Simulation summary

Crystal; Space group; Functional; Remark; Result
RbCoAsO4; R-3; r²SCAN+U; -; "energy above hull 0.0 meV/atom; density 4.26 g/cm³"
MgRb2Te2; Ibam; r²SCAN+rVV10; -; "energy above hull 0.0 meV/atom; cohesive energy 2.94 eV/atom; density 3.73 g/cm³; formation energy with spin-orbit coupling -1.239 eV/atom"
CaCu3Cr2Sb2O12; Pn-3; r²SCAN+U; -; "energy above hull 0.0 meV/atom; density 6.16 g/cm³; formation energy with spin-orbit coupling -1.810 eV/atom"
C18H48GeSi4; R3; r²SCAN+rVV10; -; "energy above hull 61 meV/atom; cohesive energy 4.06 eV/atom; density 1.20 g/cm³"
Co(HSeO3)2·2H2O; P21/c; r²SCAN+U+rVV10; -; "energy above hull 0.0 meV/atom; density 3.38 g/cm³"
CuSb2Sr6; P-62m; r²SCAN+rVV10; -; "energy above hull 89 meV/atom; cohesive energy 3.02 eV/atom; density 4.26 g/cm³; formation energy with spin-orbit coupling -0.647 eV/atom"
CsS3SnTl; P-1; r²SCAN+rVV10; -; "energy above hull 9 meV/atom; cohesive energy 3.47 eV/atom; density 4.75 g/cm³; formation energy with spin-orbit coupling -0.805 eV/atom"
F11OV4; C2; r²SCAN+U; -; "energy above hull 2 meV/atom; density 3.56 g/cm³"
KBeInCl4; P21/m; r²SCAN+rVV10; -; "energy above hull 0.0 meV/atom; cohesive energy 3.53 eV/atom; density 2.84 g/cm³"
Ag5CuF8; Cm; r²SCAN+U; -; "energy above hull 36 meV/atom; density 6.53 g/cm³"
C4CoKO4; C2/c; r2SCAN meta-GGA; -; "energy above hull 272 meV/atom; cohesive energy 5.62 eV/atom; density 1.99 g/cm³"
Rb2Cd2Po2S; C2/m; r²SCAN+rVV10; -; "energy above hull 0.0 meV/atom; cohesive energy 2.61 eV/atom; density 5.61 g/cm³; formation energy with spin-orbit coupling -0.810 eV/atom"
O12Sc4Zr3; P1; r2SCAN meta-GGA; -; "energy above hull 20 meV/atom; cohesive energy 7.32 eV/atom; density 4.81 g/cm³"
PdAlF6; P-1; r2SCAN meta-GGA; -; "energy above hull 74 meV/atom; cohesive energy 4.22 eV/atom; density 4.47 g/cm³"
KNaTl2I4; P2/m; r²SCAN+rVV10; -; "energy above hull 26 meV/atom; cohesive energy 2.70 eV/atom; density 5.06 g/cm³; formation energy with spin-orbit coupling -1.078 eV/atom"
Na3S6V2Zr; C2/m; r2SCAN meta-GGA; -; "energy above hull 0.0 meV/atom; cohesive energy 4.53 eV/atom; density 3.33 g/cm³"
Cs2Pd3Po4; Fmmm; r²SCAN+rVV10; -; "energy above hull 0.0 meV/atom; cohesive energy 3.32 eV/atom; density 7.64 g/cm³; formation energy with spin-orbit coupling -0.505 eV/atom"
LaTb2Te6Tl3; C2/m; r²SCAN+rVV10; 4f levels left out; "energy above hull 3 meV/atom; density 7.21 g/cm³; formation energy with spin-orbit coupling -1.229 eV/atom"
NOPa; F-43m; r2SCAN meta-GGA; -; "energy above hull 14 meV/atom; cohesive energy 7.68 eV/atom; density 11.01 g/cm³; formation energy with spin-orbit coupling -3.030 eV/atom"
RbGaCr2O8; C2/m; r2SCAN meta-GGA; -; "energy above hull 0.0 meV/atom; cohesive energy 4.74 eV/atom; density 3.44 g/cm³"
CsCeSe2; P63/mmc; r²SCAN+rVV10; -; "energy above hull 0.0 meV/atom; cohesive energy 4.66 eV/atom; density 5.13 g/cm³"
Cu2MgO8P2; C2; r²SCAN+U; -; "energy above hull 71 meV/atom; density 3.98 g/cm³"
Cl6CsSrU; P-31c; r²SCAN+U; -; "energy above hull 40 meV/atom; density 3.11 g/cm³"
MgO6Si2Zn orthopyroxene; -; r2SCAN meta-GGA; -; "energy above hull 6 meV/atom; cohesive energy 5.73 eV/atom; density 3.72 g/cm³"
As2BaMgSr; Cmc21; r²SCAN+rVV10; -; "energy above hull 50 meV/atom; cohesive energy 3.67 eV/atom; density 4.38 g/cm³"
C14H10N2O9Re2; P-1; r²SCAN+rVV10; -; "energy above hull 272 meV/atom; cohesive energy 5.39 eV/atom; density 2.72 g/cm³; formation energy with spin-orbit coupling -0.454 eV/atom"
Ag2Cl8INa; P2/m; r²SCAN+rVV10; -; "energy above hull 37 meV/atom; cohesive energy 2.35 eV/atom; density 3.33 g/cm³; formation energy with spin-orbit coupling -0.728 eV/atom"
Cs5PaF9; Cmc21; r2SCAN meta-GGA; -; "energy above hull 0.0 meV/atom; cohesive energy 4.56 eV/atom; density 5.13 g/cm³; formation energy with spin-orbit coupling -3.382 eV/atom"
C6H12ClCuNO5; Cc; r²SCAN+rVV10; -; "energy above hull 194 meV/atom; cohesive energy 4.34 eV/atom; density 2.09 g/cm³"
Rb7Au5O2; Immm; r2SCAN meta-GGA; -; "energy above hull 4 meV/atom; cohesive energy 2.67 eV/atom; density 6.11 g/cm³; formation energy with spin-orbit coupling -0.627 eV/atom"
ordered Sn0.5Si0.5Se2; P-42c; r²SCAN+rVV10; -; "energy above hull 33 meV/atom; cohesive energy 3.62 eV/atom; density 4.62 g/cm³; formation energy with spin-orbit coupling -0.438 eV/atom"
AgCs2Se4V; Fddd; r²SCAN+rVV10; -; "energy above hull 0.0 meV/atom; cohesive energy 3.61 eV/atom; density 4.64 g/cm³"